formula & space group & system & method & result \\
\hline
MgPtGa5 & P4/mmm & - & DFT (r2SCAN) & Pt–Ga nearest-neighbor distance 2.60 Å; first-neighbor distance r(Ga–Ga) 2.75 Å; Mg–Ga nearest-neighbor distance 2.84 Å \\
La4CuIn12 & Im-3m & - & DFT (r2SCAN) & elastic constant C11 98.2 GPa; elastic constant C12 39.3 GPa; elastic constant C44 33.0 GPa \\
CoRhIr & Imm2 & - & DFT (r2SCAN) & Co 3d partial density of states at the Fermi level per eV per Co atom 1.30; Rh 4d partial density of states at the Fermi level per eV per Rh atom 1.15; Ir 5d partial density of states at the Fermi level per eV per Ir atom 1.10 \\
ZrFe4Au & F-43m & -0.5% biaxial strain in the (001) plane & EAM (force field) & min. optical phonon freq. at Γ (imag. as negative) 131.3 1/cm \\
HfRhPtSi & I-4m2 & - & DFT-PBEsol & min. optical phonon freq. at Γ (imag. as negative) 62.72 1/cm \\
Cu2GaAlTe4 & I-42m & (101) surface, Ga-terminated, with Te beneath, from the bulk band edges & hybrid DFT (HSE06) & E_vac − E_CBM 4.11 eV \\
Nb4C3N & Cmmm & - & DFT-PBEsol & DOS near E_F (about ±0.2 eV) 0.307 states/eV per atom \\
TaPd12Sn3 & P4/mmm & - & DFT (r2SCAN) & Ta 5d partial density of states at the Fermi level per eV per Ta atom 0.23; Pd 4d partial density of states at the Fermi level per eV per Pd atom 0.10; Sn 5s partial density of states at the Fermi level per eV per Sn atom 0.005; Sn 5p partial density of states at the Fermi level per eV per Sn atom 0.27 \\
Ni4Pt4Cu & I4/mmm & - & r2SCAN + spin-orbit coupling & orbital magnetic moment of copper with spins along c -0.005 Bohr magnetons; orbital moment μ_L of Pt for spins parallel to the a axis 0.092 Bohr magnetons \\
CrP3O9 (chromium metaphosphate) & P21/c & at 300 K & r2SCAN+U & wavenumber below which vibrational modes carry 50% of the heat current 60 1/cm; wavenumber below which vibrational modes carry 90% of the heat current 295 1/cm \\
La2Zn2Al & C2/m & - & DFT (r2SCAN) & volume-normalized absorption cross section of a small nanosphere in water (400–700 nm) 17 μm²/μm³; volume-normalized absorption cross section of a small nanosphere in water (700–1350 nm) 4.9 μm²/μm³ \\
Y3InO & I4/mmm & - & DFT (r2SCAN) & net magnetization 0.070 T; spin polarization of the density of states at the Fermi level 42 % \\
Ta3Cu4 & I4/mmm & - & MACE-MPA-0 (machine-learned potential) & bulk modulus B 161 GPa \\
litharge (lead(II) oxide) & - & Li in an interstitial position (Li_i) & hybrid DFT (HSE06) & (+/0) charge transition level above the VBM 1.94 eV; (+/0) charge transition level below the CBM 0.02 eV \\
NiRuSbO6 & Cmmm & - & r2SCAN+U & volumetric mass density 6.41 g/cc \\
BaAl2Sn2 & Pnma & - & DFT (r2SCAN) & computed band gap in the presence of spin-orbit coupling 0.00 eV \\